Calculated properties

Within r2SCAN, the 99Ru Mössbauer spectrum of RuIrZnSn (F-43m) is found to have a ruthenium isomer shift referenced to metallic ruthenium of -0.77 mm/s and an e²qQ for Ru of 0.00 mm/s.